DFT results

- MgCaS2 in Cmcm: r²SCAN lowest optical phonon at the zone centre (negative if imaginary) -36.52 cm⁻¹
- Zn3HgS3Te in R3m, uniaxial [1-100] strain of -1.6%: r²SCAN (remark: doubtful: the cells may differ in a second way, such as a distortion that only some of them made, so their differences needn't come from the stated change) lowest optical phonon at the zone centre (negative if imaginary) 15.96 cm⁻¹
- CrB4 (chromium tetraboride) in Immm, biaxial ε∥ = -0.8%, (001) plane: r²SCAN lowest optical phonon at the zone centre (negative if imaginary) 402.9 cm⁻¹
- Mg2K2PSb in P4mm: PET-OMat-S (machine-learned potential) lowest optical phonon at the zone centre (negative if imaginary) 80.69 cm⁻¹
- Al5P3AsSb in R3m: r²SCAN lowest optical phonon at the zone centre (negative if imaginary) 51.05 cm⁻¹
- BaP in P-62m: r²SCAN lowest optical phonon at the zone centre (negative if imaginary) 73.14 cm⁻¹, mean lattice thermal conductivity at 300 K 2.375 W/(m K), lattice thermal conductivity across the c axis at 300 K 2.368 W/(m K), lattice thermal conductivity along the c axis at 300 K 2.390 W/(m K), mean lattice thermal conductivity at 300 K with a single isotope of each element 2.381 W/(m K)
- SnPdMg4 in I422, fixed Mg4PdAl cell: PBEsol lowest optical phonon at the zone centre (negative if imaginary) 84.60 cm⁻¹
- Ag2HPS4 in P1: r²SCAN lowest optical phonon at the zone centre (negative if imaginary) 35.33 cm⁻¹, mean electronic relative permittivity 5.710, long-wavelength refractive index (mean over directions) 2.389
- CoNi5 in Cmmm: PBEsol lowest optical phonon at the zone centre (negative if imaginary) 193.6 cm⁻¹
- GaNi2Sb in P-6m2: PBEsol lowest optical phonon at the zone centre (negative if imaginary) 150.7 cm⁻¹, resistivity from phonons at 300 K (in the basal plane) 6.765 μΩ cm, resistivity from phonons at 300 K (along c) 17.29 μΩ cm, electron-phonon coupling constant λ 0.323, electrons' mean free path at 300 K 10.52 nm
- Nb5Ag in Cmmm, -3% uniaxial strain along [100]: HSE06 lowest optical phonon at the zone centre (negative if imaginary) 102.4 cm⁻¹
- NbFePtPd in I-4m2: r²SCAN lowest optical phonon at the zone centre (negative if imaginary) 129.9 cm⁻¹
- In3BPSb3 in R3m: r²SCAN lowest optical phonon at the zone centre (negative if imaginary) 31.37 cm⁻¹
- Cu2ZrSc3 in P4/mmm, biaxial ε∥ = +2.4%, (001) plane: PET-OMat-S (machine-learned potential) lowest optical phonon at the zone centre (negative if imaginary) 89.51 cm⁻¹
- YCaB2O6 in R-3, fixed BaYB2O6 cell: PBEsol lowest optical phonon at the zone centre (negative if imaginary) 91.71 cm⁻¹
- HgZnTe2 in I-42d: r²SCAN lowest optical phonon at the zone centre (negative if imaginary) 26.87 cm⁻¹
- GaCu3 in Pm-3m: PBEsol lowest optical phonon at the zone centre (negative if imaginary) 157.3 cm⁻¹
- CaMgPb in P4/nmm, at 2 GPa: r²SCAN lowest optical phonon at the zone centre (negative if imaginary) 59.46 cm⁻¹
- Mo2NiAl3 in R-3m: PET-OMat-S (machine-learned potential) lowest optical phonon at the zone centre (negative if imaginary) 108.3 cm⁻¹
- PtWZr6 in I4/mmm, fixed Nb6WPt cell: PBEsol lowest optical phonon at the zone centre (negative if imaginary) 104.1 cm⁻¹
- InSr2 in I4/mmm: PBEsol lowest optical phonon at the zone centre (negative if imaginary) 81.19 cm⁻¹, resistivity from phonons at 300 K (in the basal plane) 35.66 μΩ cm, resistivity from phonons at 300 K (along c) 35.27 μΩ cm, electron-phonon coupling constant λ 0.432, electrons' mean free path at 300 K 6.072 nm
- Sn2Au4La3 in C2/m: PBEsol lowest optical phonon at the zone centre (negative if imaginary) 29.82 cm⁻¹
- Cd2Pb2S3Se in R-3m, +2.4% shear, axes [1-100] and [0001]: PET-MAD-S 1.6 (machine-learned potential) lowest optical phonon at the zone centre (negative if imaginary) 41.74 cm⁻¹
- Cd6SSe2Te3 in P3m1: r²SCAN lowest optical phonon at the zone centre (negative if imaginary) 19.07 cm⁻¹, mean lattice thermal conductivity at 300 K 3.352 W/(m K), lattice thermal conductivity across the c axis at 300 K 3.620 W/(m K), mean lattice thermal conductivity at 300 K with a single isotope of each element 3.390 W/(m K)
- Ca2AuO2Br in R-3m: LDA lowest optical phonon at the zone centre (negative if imaginary) 76.70 cm⁻¹
- Cd2HgSeTe2 in Cm, +3.38% shear strain between [001] and [010]: PBEsol lowest optical phonon at the zone centre (negative if imaginary) 26.78 cm⁻¹
- Ag2CuSr3As3 in R32: PBEsol lowest optical phonon at the zone centre (negative if imaginary) 69.39 cm⁻¹
- Fe2LaC2 in I4/mmm, biaxial ε∥ = +1.5%, (001) plane: PBEsol lowest optical phonon at the zone centre (negative if imaginary) 102.1 cm⁻¹
- FeCr3Mo2 in R-3m, pressurized to 4 GPa: PET-OMat-S (machine-learned potential) lowest optical phonon at the zone centre (negative if imaginary) 137.3 cm⁻¹
- AlRhPd2 in P4/mmm: PBEsol lowest optical phonon at the zone centre (negative if imaginary) 129.2 cm⁻¹
- AgLi3Br4 in I-42m: SevenNet-0 (machine-learned potential) lowest optical phonon at the zone centre (negative if imaginary) 42.73 cm⁻¹
- Hg2GeTe4 in I-42m: rev-vdW-DF2 lowest optical phonon at the zone centre (negative if imaginary) 34.74 cm⁻¹